Simulation summary

L12 Pd3Au / LDA / cell volume V: 58.51 Å³ / number of formula units Z: 1
ordered Rb0.5K0.5MoN2 (I-4, no. 82) / r²SCAN / cell volume: 297.3 Å³ / number of atoms in the cell: 16 / volume per atom: 18.58 Å³
GeS2 (I-42d, no. 122) / r²SCAN / unit cell volume (Z = 4): 290.5 Å³
cubic Ca2Sn / GGA-PBEsol / cell volume (Z = 4): 416.9 Å³
SrMgZn2F8 (Cmmm, no. 65) / GGA-PBEsol / unit-cell volume: 313.4 Å³ / number of formula units Z: 2
Fe3Al2 (R-3m, no. 166) / r²SCAN / conventional cell volume (hexagonal axes): 406.5 Å³ / number of atoms in the cell: 30
FeIr2Rh (I-4m2, no. 119) / mBEEF / unit cell volume (8 atoms): 105.7 Å³
Bi2FeGaO6 (R3, no. 146) / GGA-PBE / unit cell volume (hexagonal axes, 30 atoms): 386.5 Å³
Cd2Zn3SSe4 (R3m) / HSE06 / cell volume (hexagonal axes, 30 atoms): 741.1 Å³
Ca4Pd3Cu (Pmm2, no. 25) / revTPSS / unit cell volume: 184.1 Å³ / number of atoms in the cell: 8
NiCuAl (Fmmm, no. 69) / GGA-PBEsol / cell volume: 301.9 Å³ / number of formula units Z: 8
FeRhIr6 (P4/mmm) / r²SCAN / cell volume V: 111.4 Å³ / number of atoms in the cell: 8